Crystal; Space group; Theory; Result
Hf3Pt2CoAl3; P-62m; HSE06 hybrid DFT; "unit-cell volume 150.0 Å³; number of atoms in the cell 9"
NaPd2PtGeSi; Imm2; r2SCAN meta-GGA; "volume of the unit cell 407.8 Å³; number of formula units Z 4"
AgAsSe2; R-3m; r2SCAN meta-GGA; "unit cell volume (hexagonal axes) 256.9 Å³; number of atoms in the cell 12"
Sm2Ge2O7 (samarium pyrogermanate); C2/m; HSE06 hybrid DFT; "unit cell volume 326.3 Å³; number of atoms in the cell 22; volume per atom 14.83 Å³"
Ba2CaSeO6; Fm-3m; HSE06 hybrid DFT; volume of the conventional unit cell (Z = 4) 548.1 Å³
Ru3Zn; Pmmm; HISS; cell volume V (4 atoms) 52.83 Å³
MgCuF4; Cmmm; DFT (PBEsol); "cell volume V 132.9 Å³; number of formula units Z 2"
rucklidgeite (PbBi2Te4); R-3m; r2SCAN+rVV10; cell volume (hexagonal axes, 21 atoms) 733.7 Å³
RbKTa2O6; P4/mmm; r2SCAN meta-GGA; "unit cell volume 129.7 Å³; number of formula units Z 1; volume per atom 12.97 Å³"
LaSc2Ga2; I4/mmm; MS-PBEl; "unit cell volume 243.9 Å³; number of formula units Z 2; volume per atom 24.39 Å³"
KCu2O2; Cmcm; r2SCAN+U; "cell volume (Z = 4) 283.8 Å³; volume per atom 14.19 Å³"
LaFe9Al2; P4/mbm; r2SCAN meta-GGA; "unit-cell volume 345.6 Å³; number of atoms in the cell 24"
ordered Zn0.5Hg0.5Se; Cm; PBEsol+D3; "cell volume V 394.3 Å³; number of atoms in the cell 16"
Ba2ZrTaO6; Fm-3m; mBEEF; "volume of the conventional unit cell 571.6 Å³; number of atoms in the cell 40"
Rb4AlGa3Si2Ge2; Imm2; r2SCAN meta-GGA; "volume of the unit cell 716.8 Å³; number of atoms in the cell 24"
Hf2TiS3Se3; P3m1; rVV10; "cell volume V (9 atoms) 209.1 Å³; volume per atom 23.24 Å³"